DFT results

Task: estimate the r2SCAN meta-GGA result for CaPd2P (space group Cmcm).
Answer: Ca-site Vzz 2.52 ×10²¹ V/m², asymmetry parameter of the electric field gradient at Ca 0.14, unsigned quadrupole coupling constant (QCC) of Ca 2.49 MHz, highest Ca NQR frequency 0.532 MHz, P-site Vzz -2.61 ×10²¹ V/m² and asymmetry parameter of the electric field gradient at P 0.46

Task: estimate the r2SCAN+rVV10 result for PrRbTe₄ (space group P4/nbm).
Answer: Rb-site Vzz -1.48 ×10²¹ V/m², asymmetry parameter of the electric field gradient at Rb 0.00, unsigned quadrupole coupling constant (QCC) of Rb 4.76 MHz, highest Rb NQR frequency 2.38 MHz, Te-site Vzz 72.8 ×10²¹ V/m² and asymmetry parameter of the electric field gradient at Te 0.14